Calculated properties

| Compound | Space group | Case | Theory | Result |
|---|---|---|---|---|
| CsClF2 | R-3m | neutral Cl vacancy, 32-atom cell | DFT (r2SCAN) | mean outward shift of the defect site's first shell of neighbours 0.428 Å; largest shift of a host atom 0.428 Å |
| CuPt3Ge6 | R-3m | +3% uniaxial strain along [0001], other dimensions held | DFT (r2SCAN) | theoretical band gap 0.00 eV |